Calculations on Hg2WO4 in C2/c with r2SCAN+rVV10 yield an entropy of lattice vibrations at 50 K of 36.4 J/(mol K), an entropy of lattice vibrations at 100 K of 81.2 J/(mol K), an entropy of lattice vibrations at 200 K of 151.2 J/(mol K), an entropy of lattice vibrations at 298 K of 203.0 J/(mol K), an entropy of lattice vibrations at 600 K of 310.1 J/(mol K) and an entropy of lattice vibrations at 1000 K of 395.5 J/(mol K). Experiment gives Hg2WO4 (phase not stated) a standard entropy of 222 J/(mol K) (298 K).

With DFT-r2SCAN, we obtain for Mg3In2Sn intermetallic in Cmmm a distance to the convex hull of 96 meV atom⁻¹, an E_coh of 2.29 eV/atom, an electronic DOS g(EF) of 0.36 per eV per atom, an unrenormalized Sommerfeld coefficient γ0 of 5.10 mJ/(mol K²), a calculated density of 5.00 g cm⁻³ and a formation energy with SOC of -0.088 eV/atom.

Calculations on a (010) slab of Ti5TaCo6 intermetallic in Cmmm (t_film = 12.5 Å) with PBEsol+DMFT yield an electronic specific heat coefficient Cel/T of 57.14 mJ/(mol K²).

Calculations on MoRu3 intermetallic in P-6m2 with DFT-r2SCAN yield an isochoric heat capacity CV at T = 50 K of 20.8 J/(mol K), an isochoric heat capacity CV at T = 100 K of 60.0 J/(mol K), an isochoric heat capacity CV at T = 200 K of 86.8 J/(mol K), an isochoric heat capacity CV at T = 298 K of 93.6 J/(mol K), an isochoric heat capacity CV at T = 600 K of 98.4 J/(mol K) and an isochoric heat capacity CV at T = 1000 K of 99.2 J/(mol K).

Calculations on Mg5InSn6 intermetallic in Immm with DFT-r2SCAN yield a distance to the convex hull of 122 meV atom⁻¹, an E_coh of 2.58 eV/atom, an electronic DOS g(EF) of 0.36 per eV per atom, an unrenormalized Sommerfeld coefficient γ0 of 10.3 mJ/(mol K²), a calculated density of 5.46 g cm⁻³ and a formation energy with SOC of -0.039 eV/atom.

With DFT-r2SCAN, we obtain for Y2Sc2Si2N in I4/mmm a distance to the convex hull of 0.0 meV atom⁻¹, an E_coh of 5.58 eV/atom, an electronic DOS g(EF) of 0.62 per eV per atom, an unrenormalized Sommerfeld coefficient γ0 of 10.15 mJ/(mol K²) and a calculated density of 4.06 g cm⁻³.

With DFT-r2SCAN, we obtain for V5Ru4Ir intermetallic in P4/mmm a distance to the convex hull of 82 meV atom⁻¹, an E_coh of 5.88 eV/atom, an electronic DOS g(EF) of 0.90 per eV per atom, an unrenormalized Sommerfeld coefficient γ0 of 21.1 mJ/(mol K²), a calculated density of 10.42 g cm⁻³ and a formation energy with SOC of -0.308 eV/atom.

With DFT-r2SCAN, we obtain for La4CrGa12 intermetallic in Im-3m a distance to the convex hull of 101 meV atom⁻¹, an E_coh of 3.68 eV/atom, an electronic DOS g(EF) of 0.40 per eV per atom, an unrenormalized Sommerfeld coefficient γ0 of 16.0 mJ/(mol K²) and a calculated density of 6.68 g cm⁻³.

Calculations on PdPS in Pbcn with r2SCAN+rVV10 yield an entropy of lattice vibrations at 50 K of 6.0 J/(mol K), an entropy of lattice vibrations at 100 K of 20.4 J/(mol K), an entropy of lattice vibrations at 200 K of 49.8 J/(mol K), an entropy of lattice vibrations at 298 K of 73.5 J/(mol K), an entropy of lattice vibrations at 600 K of 121.2 J/(mol K) and an entropy of lattice vibrations at 1000 K of 158.4 J/(mol K).

With r2SCAN+rVV10, we obtain for non-crystalline silicon boron aluminum oxynitride (B/(Si+B+Al) = 0.19, Al/(Si+B+Al) = 0.14, N/(N+O) = 0.6) (remark: a learned potential made the glass) a phonon entropy Sph (T = 300 K) of 1.31 k_B per atom and a zero-point energy per atom of 112 meV atom⁻¹.

Calculations on TiBiSb (titanium bismuth antimonide) in Fmmm with DFT-r2SCAN yield a distance to the convex hull of 103 meV atom⁻¹, an E_coh of 3.45 eV/atom, an electronic DOS g(EF) of 0.29 per eV per atom, an unrenormalized Sommerfeld coefficient γ0 of 2.07 mJ/(mol K²), a calculated density of 9.13 g cm⁻³ and a formation energy with SOC of -0.248 eV/atom.

With DFT-r2SCAN, we obtain for Sc7Mg2 intermetallic in P-31m a distance to the convex hull of 66 meV atom⁻¹, an E_coh of 3.47 eV/atom, an electronic DOS g(EF) of 0.89 per eV per atom, an unrenormalized Sommerfeld coefficient γ0 of 18.90 mJ/(mol K²) and a calculated density of 2.72 g cm⁻³.

Calculations on Bi12SbO20 in I23 with DFT-r2SCAN yield a distance to the convex hull of 48 meV atom⁻¹, an E_coh of 3.90 eV/atom, an electronic DOS g(EF) of 0.25 per eV per atom, an unrenormalized Sommerfeld coefficient γ0 of 19.1 mJ/(mol K²), a calculated density of 8.91 g cm⁻³ and a formation energy with SOC of -1.123 eV/atom.

With DFT-r2SCAN, we obtain for LiCe3S4 (lithium cerium sulfide) in Pm-3m an E_coh of 5.37 eV/atom, an electronic DOS g(EF) of 0.40 per eV per atom, an unrenormalized Sommerfeld coefficient γ0 of 7.52 mJ/(mol K²) and a calculated density of 4.85 g cm⁻³.

Calculations on ordered GaP0.5As0.5 in P21/m with PET-OMAD-S (machine-learned potential) yield a lowest optical phonon frequency at Γ (imaginary shown as negative) of 48.49 cm⁻¹, an average linear CTE at room temperature of 7.293 ppm/K, an overall Grueneisen parameter (T = 300 K) of 0.815, a heat capacity at room temperature under constant pressure of 45.70 J/(mol K) and a standard entropy at 298.15 K of 61.68 J/(mol K). Measurements on GaP0.5As0.5 (alloy, F-43m) find a linear thermal expansion coefficient of 5.91 10⁻⁶/K (lattice constant measurements).

With DFT-r2SCAN, we obtain for HfTaSi (hafnium tantalum silicide) in I4/mmm a distance to the convex hull of 41 meV atom⁻¹, an E_coh of 7.03 eV/atom, an electronic DOS g(EF) of 0.38 per eV per atom, an unrenormalized Sommerfeld coefficient γ0 of 2.70 mJ/(mol K²), a calculated density of 12.11 g cm⁻³ and a formation energy with SOC of -0.705 eV/atom.

With PBEsol+DMFT, we obtain for Ti2C (titanium carbide) in P-3m1 an electronic specific heat coefficient Cel/T of 4.917 mJ/(mol K²).

With DFT-r2SCAN, we obtain for Cr4GeC2S in P-6m2 a distance to the convex hull of 11 meV atom⁻¹, an E_coh of 4.74 eV/atom, an electronic DOS g(EF) of 0.32 per eV per atom, an unrenormalized Sommerfeld coefficient γ0 of 6.00 mJ/(mol K²) and a calculated density of 5.91 g cm⁻³.

Calculations on Sr3Co2Ge7 (strontium cobalt germanide) in Cmmm with DFT-r2SCAN yield a distance to the convex hull of 136 meV atom⁻¹, an E_coh of 3.81 eV/atom, an electronic DOS g(EF) of 0.53 per eV per atom, an unrenormalized Sommerfeld coefficient γ0 of 14.9 mJ/(mol K²) and a calculated density of 6.03 g cm⁻³.

With PBEsol+DMFT at 600 K with a fixed double counting, we obtain for TiFeP in Pnma a proportion of states on the magnetic ions at the poorer edge of the DMFT band gap, defined as 0 if the gap is absent or set by a broad band of 0.00 % and an electronic heat capacity coefficient by DMFT of 17.4 mJ/(mol K²).

Calculations on In2TaNb2S6 (indium tantalum niobium sulfide) in R32 with r2SCAN+rVV10 yield a distance to the convex hull of 16 meV atom⁻¹, an E_coh of 5.25 eV/atom, an electronic DOS g(EF) of 0.26 per eV per atom, an unrenormalized Sommerfeld coefficient γ0 of 6.7 mJ/(mol K²), a calculated density of 5.52 g cm⁻³ and a formation energy with SOC of -1.099 eV/atom.

With r2SCAN+rVV10, we obtain for In3PS3 in Pmn21 an isochoric heat capacity CV at T = 50 K of 56.0 J/(mol K), an isochoric heat capacity CV at T = 100 K of 97.3 J/(mol K), an isochoric heat capacity CV at T = 200 K of 142.8 J/(mol K), an isochoric heat capacity CV at T = 298 K of 158.9 J/(mol K), an isochoric heat capacity CV at T = 600 K of 170.1 J/(mol K) and an isochoric heat capacity CV at T = 1000 K of 172.9 J/(mol K).

Calculations on AuIn2 in which gallium replaces 7 of 14 indium atoms with DFT-r2SCAN yield a volume change on formation from the elements of 1.48 %, a formation enthalpy of -0.2445 eV/atom and a formation energy relative to competing phases of 0.0240 eV/atom.

Calculations on Sr3LaNb3O12 (strontium lanthanum niobium oxide) in R3 with DFT-r2SCAN yield an isochoric heat capacity CV at T = 50 K of 76 J/(mol K), an isochoric heat capacity CV at T = 100 K of 182 J/(mol K), an isochoric heat capacity CV at T = 200 K of 312 J/(mol K), an isochoric heat capacity CV at T = 298 K of 376 J/(mol K), an isochoric heat capacity CV at T = 600 K of 443 J/(mol K) and an isochoric heat capacity CV at T = 1000 K of 462 J/(mol K).